Computed values

ScTa2 (Fd-3m) / rMS-RPBEl / average volume per atom 20.4 Å3/atom